First-principles data

| compound | space group | system | theory | remark | result |
|---|---|---|---|---|---|
| In4AlAs5 | I-4m2 | - | LDA | doubtful: it includes the strain energy of another functional's geometry | ΔH_f -0.24 eV per atom |
| MgPd3Ga2 | P-3m1 | - | r2SCAN | - | bulk modulus K 139 GPa |
| orthorhombic ErRhSi | Pnma | - | r2SCAN | - | number of 5d electrons per erbium atom in filled states 2.2; E_F-referenced center of mass of the occupied Er 5d partial DOS -2.76 eV; number of 4d electrons per rhodium atom in filled states 8.3; E_F-referenced center of mass of the occupied Rh 4d partial DOS -3.05 eV; number of 3p electrons per silicon atom in filled states 2.9; E_F-referenced center of mass of the occupied Si 3p partial DOS -3.32 eV |
| hexagonal GdYH2I4 | P-6m2 | - | HSE06 | - | calculated E_gap 3.66 eV |
| rhombohedral In8Ga6Sn | R-3 | - | r2SCAN | - | density of states at the Fermi energy including spin-orbit interaction 0.45 per eV per atom |
| tetragonal HfNi2Si2 | I4/mmm | uniaxially strained by +2% along [001] | r2SCAN | - | cell length a 3.696 Å; c 9.813 Å; density 8.723 g/cm3; mean nearest-neighbor separation 2.377 Å; minimum first-shell coordination distance d_min of Hf 2.859 Å; longest Hf–X distance (X = first-shell neighbor) 3.071 Å |
| Ba2SrPd2 | P4/mbm | - | r2SCAN | - | resistivity × MFP, worst axis 92.0 ×10⁻¹⁶ Ω m² |
| WSe2/MoSe2 vdW heterojunction | - | - | r2SCAN+rVV10 with HSE06 band edges | this method failed a lab check: barrier for holes | VBM of MoSe2 relative to WSe2 -0.351 eV |
| Gd2W4O15 | P21/c | (001) surface, ending in O over Gd and O | r2SCAN | - | outward relaxation of surface O atoms relative to the slab center 0.10 Å |
| SrAg6F8 | R-3 | - | r2SCAN | - | electron effective mass 0.63 m_e |
| trigonal W2Zn9Ga3 | P-3m1 | - | r2SCAN | - | number of 4p electrons per gallium atom in filled states 2.5; E_F-referenced center of mass of the occupied Ga 4p partial DOS -4.47 eV |
| rhombohedral MgTiN2 | R-3m | (10-10) surface, thickness t = 3.5 Å | PBEsol | - | calculated minimum direct band gap 0.909 eV |
| tetragonal Ba2CaAu2 | P4/mbm | - | r2SCAN | - | V_zz at the Ba nucleus -5.30 ×10²¹ V/m²; electric field gradient asymmetry η at the barium nucleus 0.36; Ba quadrupolar coupling magnitude 30.2 MHz; highest zero-field quadrupole resonance frequency of the Ba nuclei 15.5 MHz; V_zz at the Ca nucleus 1.10 ×10²¹ V/m²; electric field gradient asymmetry η at the calcium nucleus 0.00 |
| tetragonal Mg2AgGa9 | P4/mmm | - | r2SCAN | - | plasma frequency 8.29 eV; Fermi velocity v_F (rms) 12.4 ×10⁵ m/s; product of resistivity and mean free path 9.27 ×10⁻¹⁶ Ω m²; minimum plasma frequency 7.49 eV; largest intraband plasma frequency 8.66 eV; resistivity × MFP along the best axis 8.53 ×10⁻¹⁶ Ω m² |
| trigonal GaAlBP3 | P3m1 | - | PBEsol | - | ΔH_f -0.24 eV per atom |
| Tl2Ac2HfS6 | C2/m | - | r2SCAN+rVV10 | - | ΔH_f -1.70 eV per atom |